## MgZn3S4 [P-43m]
DFT-r2SCAN results
dimensionless Fröhlich hole–LO-phonon coupling strength: 1.3
electron Fröhlich coupling constant: 0.62

## orthorhombic Al4CO4 [Cmc21, #36]
DFT-r2SCAN results
dimensionless Fröhlich hole–LO-phonon coupling strength: 5.3
electron Fröhlich coupling constant: 1.1

## orthorhombic Sc2Se3 [Fddd, #70]
DFT-r2SCAN results
dimensionless Fröhlich hole–LO-phonon coupling strength: 0.95
electron Fröhlich coupling constant: 0.98

## monoclinic Cu2CdGeSe3S [Cm, #8]
DFT-r2SCAN results
dimensionless Fröhlich hole–LO-phonon coupling strength: 0.38
electron Fröhlich coupling constant: 0.12

## rhombohedral Y3ScO6 [R-3, #148]
DFT-r2SCAN results
dimensionless Fröhlich hole–LO-phonon coupling strength: 4.8
electron Fröhlich coupling constant: 1.9

## chalcopyrite AgGaS2 [I-42d, #122]
DFT-r2SCAN results
dimensionless Fröhlich hole–LO-phonon coupling strength: 0.87
electron Fröhlich coupling constant: 0.41